Simulation summary

compound	space group	method	remark	result
trigonal Bi2TeSeCl2	#156	r2SCAN+rVV10	-	average Bi Bader charge 1.19 e; average Te Bader charge -0.41 e; average Se Bader charge -0.64 e; average Cl Bader charge -0.66 e
Sn3STe2	Cm	PET-OMat-S (machine-learned potential)	without LO-TO splitting	top zone-centre optical mode 182 cm-1